When ScAuAl [P-62m, No. 189] is calculated with DFT (r2SCAN), the N(EF) including spin-orbit coupling is 0.40 per eV per atom.